According to r²SCAN+U, triclinic Nb<sub>2</sub>CuO<sub>6</sub> in No. 2 has a unit cell volume (Z = 1) of 111.8 Å³.
At the DFT (PBEsol) level, Cu2CdGeSeS3 in P1 shows a volume of the conventional unit cell (Z = 1) of 161.4 Å³ and a volume per atom of 20.17 Å³.
According to r2SCAN meta-GGA, rhombohedral Ti<sub>2</sub>PbBaO<sub>6</sub> in No. 160 has a volume of the conventional unit cell (hexagonal axes, Z = 3) of 383.7 Å³.
According to rev-vdW-DF2, TeS2 in C2 (remark: doubtful: it relaxed to a cell whose proportions differ from the given one's by over 8%) has a unit-cell volume (Z = 2) of 152.9 Å³ and a volume per atom of 25.49 Å³.
According to revTPSS, tetragonal GeO<sub>2</sub> has a cell volume (Z = 2) of 56.33 Å³.
According to r2SCAN meta-GGA, hexagonal BeNaAs in No. 194 has a volume of the unit cell (6 atoms) of 112.0 Å³.
At the r2SCAN meta-GGA level, tetragonal Au<sub>6</sub>CuCr in No. 123 shows a unit cell volume of 132.7 Å³ and a number of formula units Z of 1.
According to r²SCAN+D3(BJ), monoclinic MoTe<sub>2</sub> in No. 11 has a cell volume V (12 atoms) of 308.7 Å³ and a volume per atom of 25.72 Å³.
At the HSE06 hybrid DFT level, monoclinic Al<sub>3</sub>Sc<sub>2</sub>Ge<sub>2</sub> in No. 12 shows a cell volume V (14 atoms) of 247.3 Å³ and a volume per atom of 17.67 Å³.
According to r2SCAN meta-GGA, triclinic Mo<sub>6</sub>LuLa<sub>35</sub>O<sub>72</sub> in No. 1 has a unit cell volume of 1815 Å³, a number of formula units Z of 1 and a volume per atom of 15.92 Å³.
At the r2SCAN meta-GGA level, rhombohedral GaHf<sub>2</sub>Sc<sub>2</sub>C<sub>3</sub> in No. 166 shows a unit cell volume (hexagonal axes, 24 atoms) of 354.0 Å³.
According to DFT (PBEsol), monoclinic Cd<sub>3</sub>PbSe<sub>2</sub>Te<sub>2</sub> in No. 8 has a volume of the conventional unit cell (16 atoms) of 510.6 Å³.
At the r²SCAN+rVV10 level, Ca2Sn3O8 in C2/m shows a conventional cell volume of 356.7 Å³ and a number of atoms in the cell of 26.
At the r²SCAN+rVV10 level, tetragonal CuCa<sub>2</sub>O<sub>2</sub>F<sub>2</sub> in No. 139 shows a cell volume (14 atoms) of 175.7 Å³ and a volume per atom of 12.55 Å³.
According to r2SCAN meta-GGA, rhombohedral In<sub>2</sub>Zr<sub>3</sub>C<sub>2</sub> in No. 166 has a cell volume V (hexagonal axes) of 375.1 Å³ and a number of formula units Z of 3.
At the r²SCAN+D3(BJ) level, rhombohedral ScSbSe<sub>3</sub> in No. 160 shows a conventional cell volume (hexagonal axes) of 380.5 Å³ and a number of formula units Z of 3.
According to r²SCAN+U, rhombohedral Ta<sub>9</sub>Os<sub>7</sub>Cu<sub>2</sub>Na<sub>14</sub>O<sub>48</sub> in No. 148 has a unit cell volume (hexagonal axes) of 2729 Å³ and a number of atoms in the cell of 240.
At the r²SCAN+rVV10 level, BaSe2 in C2/c shows a volume of the conventional unit cell (Z = 4) of 395.6 Å³.
At the PET-OMat-S (machine-learned potential) level, monoclinic InSc<sub>4</sub>Y<sub>3</sub>N<sub>8</sub> in No. 6 shows a cell volume V of 207.2 Å³ and a number of atoms in the cell of 16.
At the r2SCAN meta-GGA level, monoclinic Ga<sub>2</sub>Au<sub>2</sub>Ni in No. 11 shows a unit cell volume of 159.7 Å³, a number of formula units Z of 2 and a volume per atom of 15.97 Å³.
At the r²SCAN+D3(BJ)-ATM+SOC level, monoclinic Ga<sub>2</sub>TeS<sub>4</sub> in No. 12 shows a conventional cell volume of 333.0 Å³ and a number of atoms in the cell of 14.
According to r2SCAN meta-GGA, orthorhombic Co<sub>4</sub>La<sub>2</sub>Ge<sub>3</sub>As in No. 38 has a cell volume V (20 atoms) of 344.5 Å³ and a volume per atom of 17.22 Å³.
At the PET-OMat-S (machine-learned potential) level, tetragonal Ir<sub>2</sub>VW in No. 123 shows a volume of the unit cell (Z = 1) of 58.30 Å³.
According to r²SCAN+rVV10, tetragonal LaCs<sub>3</sub>I<sub>6</sub> in No. 84 has a unit cell volume (20 atoms) of 960.8 Å³ and a volume per atom of 48.04 Å³.